monoclinic Zr2ScO5Br [P2_1/m, monoclinic] | r2SCAN+D4 | unit cell volume (18 atoms): 255.8 Å³
rhombohedral Be9B2C4 [R3m, rhombohedral] | r2SCAN+rVV10 | cell volume V (hexagonal axes, Z = 6): 604.8 Å³ | volume per atom: 6.720 Å³
cubic VNaAgF6 [F-43m, cubic] | DFT (LDA) | conventional cell volume (36 atoms): 558.6 Å³ | volume per atom: 15.52 Å³
rhombohedral Ca2N [R-3m, rhombohedral] | DFT (LDA) | unit cell volume (hexagonal axes, 9 atoms): 203.2 Å³
tetragonal RuTa2 [P4/mmm, tetragonal] | DFT-PBEsol | unit-cell volume: 97.14 Å³ | number of formula units Z: 2
trigonal AlGaTlP3 [P3m1, trigonal] | MACE-MPA-0 (machine-learned potential) | unit-cell volume: 137.4 Å³ | number of atoms in the cell: 6 | volume per atom: 22.90 Å³
orthorhombic VHfP [Pnma, orthorhombic] | DFT-PBE | conventional cell volume: 180.0 Å³ | number of formula units Z: 4
CH4N2Te [Pnma] | rVV10 | unit cell volume: 436.4 Å³ | number of formula units Z: 4
tetragonal BiInNb3 [I4/mmm, tetragonal] | r2SCAN+rVV10 | unit-cell volume (Z = 8): 873.6 Å³ | volume per atom: 21.84 Å³
Cs2CaCdSb2 [P-4m2] | DFT (r2SCAN) | unit cell volume (6 atoms): 238.6 Å³
tetragonal AuPt2Ti3 [P4/mmm, tetragonal] | PET-OMat-S (machine-learned potential) | unit cell volume (Z = 1): 98.12 Å³
tetragonal InAgAuNi [I-4m2, tetragonal] | MACE-MPA-0 (machine-learned potential) | unit cell volume: 134.7 Å³ | number of atoms in the cell: 8 | volume per atom: 16.83 Å³
Mo2BC [Cmcm] | MACE-MPA-0 (machine-learned potential) | volume of the unit cell: 167.0 Å³ | number of atoms in the cell: 16
InN [F-43m] | DFT-PBE | volume of the conventional unit cell: 128.9 Å³ | number of formula units Z: 4 | volume per atom: 16.11 Å³
orthorhombic Cu2GeSe3 [Imm2, orthorhombic] | SevenNet-l3i5 (machine-learned potential) | volume of the conventional unit cell (12 atoms): 267.3 Å³
hexagonal AlGa2B3N6 [P-6, hexagonal] | PET-OMAD-S+D3(BJ) (machine-learned potential) | cell volume (Z = 1): 141.1 Å³ | volume per atom: 11.76 Å³
hexagonal AuCu3Ba4 [P-6m2, hexagonal] | PET-OMAD-S (machine-learned potential) | unit cell volume (8 atoms): 290.9 Å³
rhombohedral Ti2PTe2 [R-3m, rhombohedral] | DFT (r2SCAN) | cell volume (hexagonal axes): 344.7 Å³ | number of formula units Z: 3
trigonal Mo5WN3 [P3m1, trigonal] | r2SCAN+SOC | cell volume (9 atoms): 107.7 Å³
monoclinic InMgBa2SiGe [Cm, monoclinic] | DFT (r2SCAN) | unit cell volume (Z = 4): 747.7 Å³
Na2PdS2 [Cmc21] | r2SCAN+rVV10 | unit cell volume (Z = 4): 389.2 Å³
orthorhombic TlU2Se6 [Immm, orthorhombic] | DFT (r2SCAN) | unit cell volume (Z = 2): 500.3 Å³ | volume per atom: 27.79 Å³
GaBAs2 [P3m1] | CHGNet 0.3.0 (machine-learned potential) | cell volume V: 144.8 Å³ | number of formula units Z: 2
tetragonal Ga2CuAsSe2 [I-4m2, tetragonal] | DFT (r2SCAN) | cell volume (Z = 2): 265.8 Å³
tetragonal YLaO2H2 [P-4m2, tetragonal] | DFT (LDA) | volume of the unit cell: 156.5 Å³ | number of formula units Z: 2 | volume per atom: 13.04 Å³
CsTaCl6 [R-3] | r2SCAN+rVV10 | cell volume (hexagonal axes, Z = 3): 677.0 Å³
monoclinic BrCl [C2/m, monoclinic] | r2SCAN+rVV10 | volume of the unit cell: 788.9 Å³ | number of atoms in the cell: 24 | volume per atom: 32.87 Å³
cubic MoV2Ti [Fm-3m, cubic] | DFT (r2SCAN) | unit-cell volume: 233.7 Å³ | number of atoms in the cell: 16
trigonal CrNa3Cl6 [P-31c, trigonal] | r2SCAN+U | unit cell volume: 482.8 Å³ | number of formula units Z: 2
tetragonal Mo6WV [P4/mmm, tetragonal] | DFT (r2SCAN) | cell volume V (8 atoms): 122.9 Å³
TaCo5 [Pmmn] | DFT (r2SCAN) | cell volume V: 141.4 Å³ | number of formula units Z: 2 | volume per atom: 11.78 Å³
monoclinic Fe2La3Sb6 [P2/c, monoclinic] | DFT (r2SCAN) | unit-cell volume (Z = 4): 1209 Å³ | volume per atom: 27.47 Å³